Calculated properties

Li2PbGeSe4 (space group Cm) | DFT-r2SCAN | E above hull: 0.0 meV per atom | cohesive energy E_c: 3.35 eV/atom | density ρ: 5.19 g cm⁻³ | SOC-corrected formation energy: -0.822 eV/atom
Sr2ZnO3 (space group Immm) | DFT-r2SCAN | E above hull: 90 meV per atom | cohesive energy E_c: 4.71 eV/atom | density ρ: 5.35 g cm⁻³
Ba3Mn2Ge4O14 (space group C2) | r2SCAN+U | E above hull: 0.0 meV per atom | density ρ: 5.16 g cm⁻³
TlHgAs3S6 (space group P21/c) | DFT-r2SCAN | E above hull: 0.0 meV per atom | cohesive energy E_c: 2.87 eV/atom | density ρ: 4.71 g cm⁻³ | SOC-corrected formation energy: -0.229 eV/atom [experiment: density = 5.036 g/cm³ (simonite, calculated from the unit cell, X-ray)]